DFT results

Q: What does DFT (LDA) give for Sn2S3Te (R-3m)?
A: The cell volume V (hexagonal axes) is 890.6 Å³ and the number of formula units Z is 6.